Simulation summary

PET-OMat-S (machine-learned potential) run on Sn3MgSSe3 [R3m] (remark: without LO-TO splitting) finished: top zone-centre optical mode = 242 cm⁻¹
r²SCAN run on SrAgVO₄ [P2₁/m] finished: Vzz at the V nucleus = -3.92 ×10²¹ V/m², electric field gradient asymmetry η at the vanadium nucleus = 0.52, magnitude of the V quadrupole coupling constant = 4.93 MHz, V NQR frequency ν_NQR (highest line) = 1.03 MHz
r²SCAN run on Hf₂Zr₄Al₃N₃ [C2/c] finished: nearest-neighbour bond length d(Hf–N) = 2.22 angstrom, nearest-neighbour bond length d(Zr–N) = 2.27 angstrom, nearest-neighbour bond length d(Hf–Al) = 2.94 angstrom
r²SCAN run on Li₂Si₂O₅ [Ccc2] finished: root mean square displacement (RMSD) of Li along the crystallographic a axis at 298 K = 0.103 angstrom, Li rms displacement from equilibrium along b, ⟨u_b²⟩^(1/2), at 298 K = 0.106 angstrom, square root of the c-axis mean-square displacement (MSD) of Li at 298 K = 0.109 angstrom, root mean square displacement (RMSD) of Si along the crystallographic a axis at 298 K = 0.070 angstrom, Si rms displacement from equilibrium along b, ⟨u_b²⟩^(1/2), at 298 K = 0.070 angstrom, square root of the c-axis mean-square displacement (MSD) of Si at 298 K = 0.066 angstrom
r²SCAN+U run on MnFeO(BO₃) [Pnma], (1 1 0) surface plane, a half layer of O termination above B finished: E_surf = 0.8 J/m2
r²SCAN+rVV10 with HSE06 band edges run on zinc-blende InP [F4̄3m], Cu replacing In (remark: further charges may be stable) finished: number of unpaired electrons in the -1 charge state = 1, number of unpaired electrons in the -2 charge state = 0.00
r²SCAN run on (101̄1)-oriented HfZrCN surface [R3m], Zr termination above C finished: electron work function = 3.1 eV
r²SCAN run on MgIn3Ga4 [C2/m] finished: 450 nm reflectance = 86 %, 550 nm reflectance = 86 %, 633 nm reflectance = 84 %, 650 nm reflectance = 84 %
r²SCAN run on KAs [Cmcm] finished: mass density = 2.979 g/cc, average nearest-neighbour interatomic distance = 2.978 angstrom, cell parameter a = 5.120 angstrom, unit-cell parameter b = 11.63 angstrom, unit-cell parameter c = 4.271 angstrom, ⟨dNN⟩ (K site, 15-fold coordination) = 3.827 angstrom
r²SCAN run on BeCu₂GeS₄ [Ama2] finished: volume per atom = 17 Å^3/atom
vdW-DF2 run on Cd₂Zn₃O₅ [R3̄m] (remark: doubtful: it includes the strain energy of another functional's geometry) finished: formation enthalpy = -1.3 eV/atom
r²SCAN+U run on Y₃UO₇ [Cmcm] finished: calculated band gap Eg = 2.4 eV